Calculated properties

[r2SCAN] ZnTeO4 (Pnc2, orthorhombic): barrier height for polarisation switching, upper bound = 130 meV/atom, upper bound to the double-well depth of the polar distortion = 130 meV/atom, upper bound on the ideal switching field = 41.0 MV/cm, energy of the nonpolar reference structure relative to the polar phase = 130 meV/atom